Crystal	Space group	Method	Remark	Magnetic moment [μB/formula unit]
AuPSe<sub>4</sub>	P-1	rev-vdW-DF2	-	0.00
AgZnPO4	P21/c	r2SCAN meta-GGA	-	0.00
As2Au2TbTl	P6_3/mmc, No. 194	r2SCAN meta-GGA	4f moments left out	0.00
Ba<sub>4</sub>Sc<sub>2</sub>Hf<sub>2</sub>O<sub>11</sub>	P4/mmm	HSE06 hybrid DFT	-	0.00
Ti<sub>5</sub>SnBS<sub>3</sub>	P6<sub>3</sub>mc	DFT (PBE)	-	0.00
SiP<sub>2</sub>	P-42m	r2SCAN+rVV10	-	0.00
Tl<sub>3</sub>YO<sub>6</sub>	Ia-3	r2SCAN meta-GGA	-	0.00
GaAsO<sub>3</sub>	C2/c	r2SCAN+rVV10	-	0.00
Rb2NaTlF6	Fm-3m	r2SCAN meta-GGA	-	0.00
Ca<sub>2</sub>LaAl<sub>4</sub>B<sub>12</sub>	P4/mmm	DFT (PBE)	-	0.00
Cs<sub>3</sub>BaCe<sub>2</sub>S<sub>6</sub>	C2/m	r2SCAN+rVV10	-	1.00
KIr<sub>2</sub>Ga<sub>2</sub>	I4/mmm	r2SCAN meta-GGA	-	0.00